According to r2SCAN+rVV10 with HSE06 band edges, Sn on In's site in LiInSe2 in Pna21 has a N_unpaired (q = +1) of 0.00, a N_unpaired (q = 0) of 1 and a N_unpaired (q = -1) of 0.00.
According to r2SCAN shifted to the HSE06 gap, GdY15O24 in C2 has a direct absorption edge (α = 1 μm⁻¹) of 5.71 eV, a computed absorption threshold measured from the band-gap energy of 0.12 eV, a direct absorption edge (α = 10 μm⁻¹) of 6.45 eV, a linear absorption coefficient (direct transitions, 589 nm) of 0.00 per μm and an ideal solar cell efficiency for a 0.5 μm thick absorber with direct absorption only of 0.0 %.
At the HSE06 hybrid DFT level, Bi2AuNpO8 in P-1 shows a computed band gap of 2.2 eV.
At the r2SCAN+rVV10 level, Ba2Sr5Sb3O2 in I4/mmm (remark: metallic, and in good metals electrons carry most of the heat) shows a Pugh's ratio B/G of 1.77, a longitudinal sound velocity of 3.87 km/s, a speed of sound (transverse waves) of 2.20 km/s, an average sound speed v_avg of 2.44 km/s, a characteristic Debye temperature Θ of 234 K and a κL,min of 0.47 W m-1 K-1.
According to r2SCAN+rVV10, Ba2Ni2Rh in R-3m has a magnetic moment of 0.2 Bohr magnetons per atom.
At the r2SCAN meta-GGA level, B2 NiZn shows a computed band gap of 0.0 eV.
At the DFT (PBEsol) level, a (1 1 0) slab of PtAu4Cu5 in P4/mmm (t_film = 7.9 Å) shows a surface energy σ of 1.6 J/m2.
According to r2SCAN+U shifted to the HSE06 gap, lithium molybdate(IV) in C2/m has an index of refraction at 589 nm for light polarized 5° from the c-axis of 2.15, a refractive index nearly perpendicular to (100) at a wavelength of 589 nm of 2.43 and a real part of the refractive index for E ∥ b at 589 nm of 2.46.
According to r2SCAN with HSE06 band edges, H at an interstitial site (H_{i}) in Bi2Si3O9 in P63/m has a (+1/-1) charge transition level above the VBM of 3.55 eV and a (+1/-1) charge transition level below the CBM of 1.54 eV.
According to DFT (PBEsol), InAlPAs in Pmm2 has a minimum optical phonon frequency ω_min at the Γ point (imaginary modes negative) of 76.16 cm^-1, an average lattice thermal conductivity at 300 K of 24.37 W m-1 K-1 and an isotopically pure lattice thermal conductivity κ_pure at 300 K, averaged over x, y and z of 24.43 W m-1 K-1.
At the r2SCAN meta-GGA level, B2CS in I-42d (calculated at 300 K) shows a κL,a of 130 W m-1 K-1, a LTC along the b-axis of 130 W m-1 K-1 and a κL,c of 150 W m-1 K-1.
At the r2SCAN meta-GGA level, YPt5 in P6/mmm shows an average Y Bader charge of 1.98 e and an average Pt Bader charge of -0.40 e.
According to HSE06+SOC, the InxGa1−xAs (x = 0.5)–AlAs1−xSbx (x = 0.5) heterointerface on InP(110) has a conduction band lineup (AlAs0.5Sb0.5 measured from In0.5Ga0.5As) of 0.858 eV, a valence band lineup (In0.5Ga0.5As measured from AlAs0.5Sb0.5) of 0.019 eV, a computed bandgap of In0.5Ga0.5As of 0.644 eV and a computed bandgap of AlAs0.5Sb0.5 of 1.520 eV.
According to r2SCAN+rVV10, Ba2ZnSi2S7 in C2/c has an incompressibility of 44 GPa.
According to r2SCAN meta-GGA, D1a WNi4 (calculated at 600 K) has a median free path of the heat carriers of 8.0 nm, a median group velocity of heat-carrying phonons of 2.7 km/s and a median lifetime of heat-carrying phonons of 3.2 ps.
Experimentally, SiC (P63mc) has a band gap of 3.02 eV (6H, indirect). According to HSE06 hybrid DFT, moissanite-6H (carborundum) has a computed band gap of 2.9 eV.
At the PBE0 level, a Ga-for-Hf substitution paired with a W-for-Hf substitution (Ga_{Hf}–W_{Hf}) in hafnium zirconate in Pc (ordered alloy) (remark: some electrons of Ga_Hf–W_Hf(-4) may be the host's own; a level of Ga_Hf–W_Hf may be missing) shows a (-2/-4) charge transition level above the VBM of 5.53 eV.
At the r2SCAN meta-GGA level, Ba3SrRhO6 in R-3c shows a magnetization of 0.063 T.
At the DFT (PBEsol) level, Y2Se2Te in P-3m1 (fixed Y2S2Te cell) shows a computed band gap of 0.9 eV.
According to r2SCAN+U, V5F11 in P21/c has a distance to the convex hull of 84 meV atom⁻¹ and a ρ_calc of 3.33 g/cm3.
According to r2SCAN+rVV10, a neutral Sb vacancy in ZnSnSb2 in I-42d (Sb-rich) has an unrelaxed formation energy E_f of 2.70 eV.
At the r2SCAN+SOC level, MgCd3O4 in Cmmm (remark: The undoped crystal's own electrons and holes change the coefficient by 10 μV/K or more up to 10¹⁸ per cm³ at 600 K and up to 10¹⁹ at 900 K, and the second set's often at heavier doping and lower temperature too. Those values, of which some even have their sign reversed, hang on the gap, and on giving electrons and holes the same relaxation time. r2SCAN usually makes a gap too narrow. HSE06 gives these bands a gap of 1.33 eV) shows a conductivity-to-relaxation-time ratio (undoped, a direction, 300 K) of 0.00013 ×10¹⁸ per Ω m s, a conductivity-to-relaxation-time ratio (undoped, a direction, 600 K) of 0.064 ×10¹⁸ per Ω m s, a conductivity-to-relaxation-time ratio (undoped, a direction, 900 K) of 0.61 ×10¹⁸ per Ω m s, an intrinsic electrical conductivity in the b direction divided by the relaxation time at 300 K of 0.00016 ×10¹⁸ per Ω m s, an intrinsic electrical conductivity in the b direction divided by the relaxation time at 600 K of 0.069 ×10¹⁸ per Ω m s and an intrinsic electrical conductivity in the b direction divided by the relaxation time at 900 K of 0.63 ×10¹⁸ per Ω m s.
At the r2SCAN meta-GGA level, topaz (Al2SiO4F2) shows an average second-order on-site IFC of Al atoms of 364 N/m, an average second-order on-site IFC of Si atoms of 724 N/m, an average second-order on-site IFC of O atoms of 352 N/m and an average second-order on-site IFC of F atoms of 196 N/m.
According to r2SCAN+D3(BJ), C4H9NO2Se in P-1 (P = 6 GPa) has a unit-cell parameter a of 4.902 angstrom, a b of 5.315 angstrom, a lattice parameter c of 10.73 angstrom, a ρ_calc of 2.424 g/cm3, a mean nearest-neighbour distance of 1.150 angstrom and a distance from carbon to the closest atom in its first coordination shell of 1.080 angstrom.